Simulation summary

Within r2SCAN+rVV10, ZnS2O6Cl2 (P-3) is found to have a bulk modulus B of 13 GPa.

tetragonal Mg2TiRh4Ga intermetallic (P4/mmm) was studied in DFT (r2SCAN), where its bulk modulus B equals 176 GPa.

orthorhombic Nd2Cu2Cd intermetallic (Cmmm) was studied in DFT (r2SCAN), where its bulk modulus B equals 62 GPa.

Within DFT (r2SCAN), Pd5Pt4Si4 (I4/m) is found to have a bulk modulus B of 196 GPa.

Within DFT (r2SCAN), HfTiMo4 (F-43m) is found to have a bulk modulus B of 204 GPa.

Within r2SCAN+rVV10, tetragonal AgAlSe4Si (I-4) is found to have a bulk modulus B of 43 GPa.

SnGeSi4 (Imm2) was studied in GFN1-xTB (tight binding), where its bulk modulus B equals 78 GPa.

MoRhPt6 (C2/m) was studied in DFT (r2SCAN), where its bulk modulus B equals 282 GPa.

Within hybrid DFT (HSE06), MgLaCuP2 (P3m1) is found to have a bulk modulus B of 79 GPa.

MnVO4 (Cmcm) was studied in r2SCAN+U+rVV10, where its bulk modulus B equals 107 GPa.

NaLaHfSnO6 (R3) was studied in DFT (PBEsol), where its bulk modulus B equals 148 GPa.

monoclinic lanthanum rhodium iridium selenide (La4RhIrSe2) (P2/m) was studied in r2SCAN+rVV10, where its bulk modulus B equals 75 GPa.